Simulation summary

formula & symmetry & method & constant-volume heat capacity at 50 K [J/(mol K)] & constant-volume heat capacity at 100 K [J/(mol K)] & constant-volume heat capacity at 200 K [J/(mol K)] & constant-volume heat capacity at 298 K [J/(mol K)] & constant-volume heat capacity at 600 K [J/(mol K)] & constant-volume heat capacity at 1000 K [J/(mol K)] \\
\hline
AgCrP₂Se₆ & C2 & r2SCAN+rVV10 & 86 & 154 & 208 & 228 & 243 & 247 \\
AgCl₃Cs₂ & Pnma & r2SCAN+rVV10 & 85.2 & 123.6 & 142.2 & 145.8 & 148.8 & 149.4 \\
Cu₂MgSSe₃Si & Cm & DFT (r2SCAN) & 58.4 & 114.4 & 164.8 & 181.6 & 194.4 & 197.6 \\
O₅SiVZn & P-1 & r2SCAN+U & 17.6 & 51.2 & 105.6 & 137.6 & 177.6 & 191.2 \\
V3Al & Pm-3n & DFT (r2SCAN) & 14.4 & 48.4 & 80.0 & 90.0 & 97.2 & 98.8 \\
Mo₂O₇Sm₂ & I4₁/a & r2SCAN+U & 36 & 92 & 174 & 216 & 256 & 267 \\
CrB-type BNb & - & DFT (r2SCAN) & 2.2 & 11.6 & 27.4 & 36.4 & 45.8 & 48.4 \\
AsMnO₆Pt & C2/c & r2SCAN+U & 15.3 & 51.3 & 117.9 & 160.2 & 204.3 & 216.9 \\
Na2ZnSiO4 & Pc & DFT (r2SCAN) & 24.0 & 65.6 & 119.2 & 148.0 & 181.6 & 192.0 \\
Ga₂N₄Sr₃ & C2/c & DFT (r2SCAN) & 39.6 & 93.6 & 157.5 & 187.2 & 213.3 & 220.5 \\
AlPt₂SbZr₂ & I-42d & DFT (r2SCAN) & 40.2 & 93.0 & 130.2 & 140.4 & 147.0 & 148.8 \\
τ-boride B₆Ni₂₁Ta₂ & - & DFT (r2SCAN) & 96 & 302 & 525 & 615 & 693 & 710 \\
rocksalt BaTe & Fm-3m & r2SCAN+rVV10 & 32.0 & 44.2 & 48.4 & 49.2 & 49.8 & 49.8 \\
Bi₃O₁₁Ru₃ & Pn-3 & DFT (r2SCAN) & 66 & 141 & 265 & 332 & 396 & 413 \\
C₁₂H₂₄INaO₆ & R-3 & r2SCAN+rVV10 & 106 & 176 & 273 & 365 & 629 & 818 \\
F₆LiOs & R-3 & DFT (r2SCAN) & 34.4 & 79.2 & 133.6 & 160.0 & 187.2 & 195.2 \\